Compound, Space group, Functional, Magnetization M [μ_B/atom]
Tl2MgTe2, P-3m1, r2SCAN+rVV10, 0.00
Mn₂Co₂₁B₆, Fm3̄m, DFT (r2SCAN), 1.25